Computed values

C13H9CoNO5 (Imma) by HSE06 -> calculated E_gap 3.1 eV
wurtzite ZnSe (P63mc) by r2SCAN -> elastic constant C11 107 GPa, elastic constant C12 49.1 GPa, elastic constant C13 36.8 GPa, elastic constant C33 127 GPa, elastic constant C44 24.6 GPa
CdHfB2O6 (R-3) by HSE06 -> calculated min. direct gap 6.31 eV, calculated fundamental gap including spin–orbit effects 5.71 eV, calculated spin-orbit-corrected direct band-gap energy 6.29 eV
spinel Cr2CoO4(100) slab by r2SCAN -> workfunction 4.3 eV
Ir9ZrSc2 (P4/mmm) by r2SCAN -> mean net atomic charge of Sc from Bader analysis 1.64 e, mean net atomic charge of Zr from Bader analysis 1.86 e, mean net atomic charge of Ir from Bader analysis -0.57 e
Nb2TaGe2(100) slab (P4/mbm), 3.4 Å thick by r²SCAN+SOC -> density of states within about 0.2 eV of the Fermi energy 0.926 states/eV per atom
Zn3CdS4 (P-43m) by r2SCAN -> m_e* 0.20 m0
K3In2I5 (C2/m) by r²SCAN+rVV10 shifted to the HSE06 gap -> direct absorption onset at α = 1 μm⁻¹ 3.03 eV, calculated energy difference ΔE (absorption onset minus band gap) 0.05 eV, direct absorption onset at α = 10 μm⁻¹ 3.44 eV, 589 nm absorption coefficient due to k-conserving transitions 0.00 per μm, ideal PCE at 0.5 μm absorber thickness (direct transitions only) 4.0 %